DFT results

| compound | space group | case | method | remark | result |
|---|---|---|---|---|---|
| 2H-niobium diselenide | - | +4.5% biaxial strain in (0001), no Poisson relaxation | HSE06+D3(BJ) | without LO-TO splitting | top zone-centre optical mode 287 1/cm |
| ordered crystalline IGZO | - | N_i diffusion, triply positive | r2SCAN meta-GGA | - | migration barrier along [0 1 0] 0.98 eV; activation barrier for migration along the (0 0 1) plane (upper bound) 1.35 eV; upper-bound migration barrier for 3D percolation 1.95 eV |
| triclinic BaCeAg2Br8 | P-1 | - | r2SCAN+rVV10 | - | density-of-states mass of conduction electrons 32 m₀; effective density of states for electrons at T = 300 K 4.5e+21 per cm³; energy offset of the second conduction band from the first 0.09 eV; hole mass 2.9 m₀; hole density-of-states effective mass 4.9 m₀; NV (300 K) 2.7e+20 per cm³ |
| hexagonal RbSc(SeO3)2 | P63mc | valence-band holes | r2SCAN+SOC | - | Seebeck coefficient at 600 K and a carrier concentration of 1e+18 cm⁻³ 748 μV/K; Seebeck coefficient at 600 K and a carrier concentration of 1e+19 cm⁻³ 550 μV/K; Seebeck coefficient at 600 K and a carrier concentration of 1e+20 cm⁻³ 352 μV/K; Seebeck coefficient at 600 K and a carrier concentration of 1e+21 cm⁻³ 157 μV/K |
| rhombohedral AlBAs2 | R3m | - | r2SCAN meta-GGA | - | Hill-averaged shear modulus GH 63.18 GPa; Young's modulus (Voigt–Reuss–Hill average) 154.8 GPa; elastic stiffness constant C11 176.5 GPa; elastic stiffness constant C12 43.54 GPa; elastic stiffness constant C13 43.84 GPa |
| tetragonal Fe4NiAl5 | P4/mmm | - | rMS-RPBEl | - | net spin moment 0.19 μ_B/atom |
| BaRhAuP | P4/nmm | - | r2SCAN meta-GGA | - | lightness in the CIE L*a*b* color space 71; a* value -4; b* coordinate in CIELAB colour space 9; chroma (C*ab) 10 |
| orthorhombic Ni2Cu2Sn3 | Amm2 | - | HSE06 hybrid DFT | - | calculated bandgap 0.00 eV |
| Mn3GeS7 | P1 | - | r2SCAN+rVV10 | - | elastic stiffness constant C45 -1.5 GPa; elastic stiffness constant C46 -3.5 GPa; elastic stiffness constant C56 -0.2 GPa |
| a-Zr0.82La0.18O0.92N0.66 | - | - | r2SCAN+rVV10 | a learned potential made the glass | density ρ 5.75 g/cc |
| triclinic Pr(NH2SO3)3·2H2O | P-1 | - | r2SCAN+rVV10 | 4f levels left out | exfoliation energy 30.5 meV/Å²; layer exfoliation energy (ΔE_exf) 39 meV per atom; exfoliation energy without layer relaxation 38.2 meV/Å²; monolayer ionization energy 7.10 eV |
| tetragonal Fr2PdF4 | P4/mmm | - | r2SCAN meta-GGA | - | V/N 26.2 A^3/atom |